DFT results

CsYC2O6 (C2/c) by DFT (r2SCAN) → volume of the unit cell 569.6 Å³, number of atoms in the cell 40
chalcopyrite MgSiAs2 (I-42d) by r2SCANh → volume of the unit cell (Z = 4) 371.8 Å³
Ti7HfSi8 (Pm) by MACE-MPA-0 (machine-learned potential) → volume of the conventional unit cell 241.1 Å³, number of formula units Z 1
Y2S3 (P-3m1) by hybrid DFT (HSE06) → unit-cell volume 116.7 Å³, number of atoms in the cell 5
W2LaNaO8 (I-4) by DFT-PBE → cell volume 344.8 Å³, number of atoms in the cell 24, volume per atom 14.36 Å³
GaBi2S4 (P-4m2) by r2SCAN+rVV10 → conventional cell volume (7 atoms) 176.3 Å³
L12 Al3Sc by LAK → unit-cell volume (Z = 1) 68.76 Å³
NaCoW2O8 (P2/c) by PBE+U → unit cell volume 293.3 Å³, number of atoms in the cell 24
Na2HfBr2I4 (C2/m) by DFT (r2SCAN) → volume of the unit cell (18 atoms) 695.6 Å³
TaHfB3 (Cmcm) by DFT (r2SCAN) → conventional cell volume 208.0 Å³, number of formula units Z 4
Zn3ZrTi2 (P4/mmm) by DFT (r2SCAN) → volume of the unit cell 97.38 Å³, number of formula units Z 1, volume per atom 16.23 Å³
Cu2SrGeS4 (I-42m) by hybrid DFT (HSE06) → cell volume (16 atoms) 330.3 Å³, volume per atom 20.64 Å³
HfGeSi4P8 (I-4) by DFT-PBEsol → unit-cell volume 506.5 Å³, number of atoms in the cell 28, volume per atom 18.09 Å³
B6PBi3Sb2 (P3m1) by vdW-DF2 → unit cell volume (Z = 1) 238.5 Å³
RhAc4LiO8 (Cmmm) by DFT (r2SCAN) → cell volume V (28 atoms) 451.4 Å³
Ti2Pd5 (C2/c) by DFT (r2SCAN) → unit cell volume (Z = 4) 423.6 Å³, volume per atom 15.13 Å³
TiS2 (Cmce) by rev-vdW-DF2 → volume of the conventional unit cell (12 atoms) 234.0 Å³
SiGeN2O (Cc) by DFT-PBEsol → volume of the conventional unit cell (20 atoms) 257.8 Å³, volume per atom 12.89 Å³
WNb5 (C2/m) by SG4 → unit-cell volume (12 atoms) 205.6 Å³
Ta4Sc8KC8Cl8 (R-3m) by DFT (r2SCAN) → cell volume V (hexagonal axes, 87 atoms) 1522 Å³
V2HfN3 (P-6m2) by MS2 → unit cell volume 113.7 Å³, number of formula units Z 2
Ni2PtFe (Pmm2) by EAM (force field) → cell volume V 93.51 Å³, number of formula units Z 2
TaLuO4 (Cmcm) by DFT (r2SCAN) → unit cell volume (Z = 4) 373.8 Å³
L12 Cu3Al (Pm-3m) by DFT-PBEsol → volume of the unit cell 48.09 Å³, number of atoms in the cell 4, volume per atom 12.02 Å³